Simulation summary

potassium azide (KN3) (P4/mmm) was studied in WC, where its heat of formation equals -0.17 eV/atom. As measured, KN3 (I4/mcm) has a formation enthalpy of -0.33 kcal/mol.
Ca2ZnO3 (Cmc21) was studied in r2SCAN, where its heat of formation equals -2.60 eV/atom.
Within r2SCAN, CaSnP2O8 (P-3) is found to have a heat of formation of -2.49 eV/atom.
Sr2MgZn2Sn2P4O16 (P1) was studied in r2SCAN, where its heat of formation equals -2.39 eV/atom.
Within r²SCAN+rVV10, K2Sb2SeS3 (P1) is found to have a heat of formation of -0.85 eV/atom.
ordered In0.25Ga0.75P0.5Sb0.5 (Pm) was studied in vdW-DF3-opt2 (remark: doubtful: it includes the strain energy of another functional's geometry), where its heat of formation equals -0.14 eV/atom.
Within SCAN, osmium digermanide (OsGe2) (C2/m) is found to have a heat of formation of -0.11 eV/atom.
NiBa3Sb2O9 (P63mc) was studied in PBEsol, where its heat of formation equals -2.05 eV/atom.
LuYNaF7 (Amm2) was studied in PBEsol, where its heat of formation equals -3.77 eV/atom.
C18H8B2N4S4 (P-1) was studied in r²SCAN+rVV10, where its heat of formation equals 0.14 eV/atom.
Ba2MgPt2Sn3 (Cm) was studied in r2SCAN, where its heat of formation equals -0.81 eV/atom.
AlCuTa (I4mm) was studied in PET-OMAD-S (machine-learned potential), where its heat of formation equals -0.19 eV/atom.